With r2SCAN+rVV10, we obtain for rhombohedral SnBi₈Se [R3m] an elastic shear modulus of 18 GPa and an E-modulus of 45 GPa.